1. Nb4VO12 (#1): r²SCAN+U unit cell volume (17 atoms) 214.7 Å³, volume per atom 12.63 Å³